r2SCAN+rVV10 run on PdSe (001)/CaHBr (001) finished: ideal work of separation = 0.36 J/m2, shortest film–substrate distance = 2.68 Å, interface dipole Δ = 0.60 eV